Calculated properties

[r2SCAN+rVV10 with HSE06 band edges] InSbSe (Pm), antimony vacancy defect, 1a site, fractional coordinates 0.2, 0, 0.39, growth limit where the defect forms most readily: energy of defect formation with the Fermi level at the gap centre = 1.43 eV
[r2SCAN+rVV10] La2Sc2Sb2P (I4/mmm): lanthanum 5d density of states at the Fermi energy per eV per lanthanum atom = 1.18, lanthanum 4f density of states at the Fermi energy per eV per lanthanum atom = 0.14, scandium 3d density of states at the Fermi energy per eV per scandium atom = 1.07, antimony 5s density of states at the Fermi energy per eV per antimony atom = 0.011, antimony 5p density of states at the Fermi energy per eV per antimony atom = 0.12, phosphorus 3p density of states at the Fermi energy per eV per phosphorus atom = 0.13
[r2SCAN+SOC] CoRh6Pt2 (C2/m): spin contribution to the magnetization = 0.44 T
[r2SCAN+U] SrCrF4 (I4/mcm) (remark: the magnetic order is undecided): largest atom-resolved magnetic moment = 3.07 μB, Js = 0.53 T, energy of the lowest non-ferromagnetic order relative to the ferromagnetic state = 0.0 meV per magnetic atom
[r²SCAN] ordered MgIn1.75Al0.25 (P-3m1): imaginary part of the interband dielectric function at 0.5 eV = 128, imaginary part of the interband dielectric function at 0.75 eV = 91, imaginary part of the interband dielectric function at 1 eV = 63, imaginary part of the interband dielectric function at 1.25 eV = 61, imaginary part of the interband dielectric function at 1.5 eV = 48, imaginary part of the interband dielectric function at 2 eV = 24
[r²SCAN] KLiYF5 (P21/c): mean K Bader volume = 18.8 Å³, mean Li Bader volume = 3.0 Å³, mean Y Bader volume = 11.6 Å³, mean F Bader volume = 15.2 Å³
[HSE06+D3(BJ)] C14H12O8S4 (P-1), +0.5% uniaxial strain along [001]: computed electronic band gap = 1.60 eV
[r²SCAN] Sr3GaN3 (Pnma): gallium electric field gradient (Vzz) = -5.85 ×10²¹ V/m², asymmetry parameter η of the Ga EFG tensor = 0.06, Ga quadrupolar coupling constant CQ (absolute value) = 24.2 MHz, highest zero-field quadrupole resonance frequency of the Ga nuclei = 12.1 MHz
[LDA] Sr2PdAl2Ga (P-6m2): average DOS within approximately ±0.2 eV of the Fermi level = 0.690 states/eV per atom
[HISS] Sc8Ge3BiTe4 (R-3m), silicon-for-germanium substitution, 1 out of 6: average DOS within approximately ±0.4 eV of the Fermi level = 0.179 states/eV per atom
[HSE03] Li2CdSiSe3Te (Cm): computed lowest direct bandgap = 2.300 eV, reciprocal of the direction-averaged inverse hole effective mass = 0.976 mₑ
[PET-MAD-S 1.6 (machine-learned potential)] PtPd2Al (P4/mmm): elastic constant C44 = 96.69 GPa, isotropic Poisson ratio (VRH) = 0.319, isotropic aggregate VP = 4.758 km/s, vt (polycrystal) = 2.453 km/s, θD from elastic constants = 334.4 K
[rVV10] VNbCo6 (P-6m2): E_form = -0.17 eV atom⁻¹
[HSE06] K3Na2AuO2Te (P-4m2), biaxially strained by +1% in the (001) plane: computed electronic band gap = 2.65 eV
[TPSS] Mg2PbO4 (C2/m): average volume per atom = 12.4 A^3/atom
[r2SCAN with HSE06 band edges] Cu2CdSiS4 (Pmn21), lithium-for-cadmium substitution, in the growth regime where the defect forms most readily: energy of defect formation with the Fermi level at the gap centre = -0.22 eV